We ran r²SCAN on CaAg2WS4 (space group Pma2) and found that its energy of formation is -0.90 eV per atom.
When Cd4AtI7 (space group Cm, No. 8) is calculated with HSE (remark: doubtful: it includes the strain energy of another functional's geometry), the energy of formation is -0.79 eV per atom.
When Tl2PbNiO6 (space group C2) is calculated with r2SCAN+U, the energy of formation is -0.95 eV per atom.
When La2S3 (space group I-42d, No. 122) is calculated with r2SCAN+rVV10, the energy of formation is -2.52 eV per atom. In experiments on La2S3 (phase not stated), the formation enthalpy is -1222.3 kJ/mol (298 K).
When In2AsAlSb4 (space group Pm, No. 6) is calculated with GGA-PBEsol, the energy of formation is 0.05 eV per atom.
When Hf3Rh2Zn3 (space group P-62m) is calculated with r²SCAN, the energy of formation is -0.54 eV per atom.
We ran r2SCAN+U+rVV10 on TaVO5 (space group P21/c, No. 14) and found that its energy of formation is -2.70 eV per atom.
When RbEr2Cu3S5 (space group Cmcm, No. 63) is calculated with r²SCAN, the energy of formation is -1.46 eV per atom.
When Nb2Co2GaSb (space group I-42d, No. 122) is calculated with TM (remark: doubtful: it includes the strain energy of another functional's geometry), the energy of formation is -0.43 eV per atom.
We ran r²SCAN on Ni6In2Sn4BiSb (space group P1, No. 1) and found that its energy of formation is -0.14 eV per atom.
When ordered CaSn0.5Si0.5Te3 (space group Pnma, No. 62) is calculated with r²SCAN, the energy of formation is -0.72 eV per atom.
When a randomly substituted solid solution of WFeB (space group I4/mcm, No. 140) is calculated with r²SCAN (remark: The cell didn't keep the structure that is given, since the atoms of one kind of site moved 0.18 Å together, so its values are those of a distorted form), the energy of formation is -0.14 eV per atom.
When LaCaNi4In2 (space group P-6m2, No. 187) is calculated with PET-OMat-S (machine-learned potential), the energy of formation is -0.30 eV per atom.
When Au3NbSeS2Te (space group Cm, No. 8) is calculated with GGA-PBEsol, the energy of formation is -0.33 eV per atom.
We ran r2SCAN+U+rVV10 on TlCaCrCl6 (space group P-31c) and found that its energy of formation is -1.77 eV per atom.
We ran r2SCAN+rVV10 on C16H16BrF3O2 (space group P21, No. 4) and found that its energy of formation is -0.34 eV per atom.
When Pb4(BO3)2(SO4) (space group P21/c, No. 14) is calculated with SCAN, the energy of formation is -1.77 eV per atom.
We ran PET-OMAD-S (machine-learned potential) on RhCu2Al (space group P4/mmm, No. 123) and found that its energy of formation is -0.45 eV per atom.
We ran r²SCAN on Sc8Se (space group P-62m, No. 189) and found that its energy of formation is -0.40 eV per atom.
We ran HSE on CsRbAuCl (space group R3m) and found that its energy of formation is -1.14 eV per atom.
When Mg6Ge2Si (space group Immm, No. 71) is calculated with r²SCAN, the energy of formation is -0.30 eV per atom.
We ran HSE on La6Co2Pd (space group P-31m, No. 162) and found that its energy of formation is -0.11 eV per atom.
We ran r²SCAN on ordered Zr0.5Ti0.5 (space group Amm2, No. 38) and found that its energy of formation is 0.04 eV per atom.
We ran r2SCAN+rVV10 on C24H16Au2N8Pt (space group P-1, No. 2) and found that its energy of formation is 0.10 eV per atom.